Computed values

formula & symmetry & functional & largest electrons' part of the Pockels coefficient [pm/V] \\
\hline
calcium borophosphate (CaBPO$_{5}$) & P3$_{1}$21 & r2SCAN meta-GGA & 0.11 \\
Sr$_{10}$O(PO$_{4}$)$_{6}$ & P3 & r2SCAN meta-GGA & 0.70 \\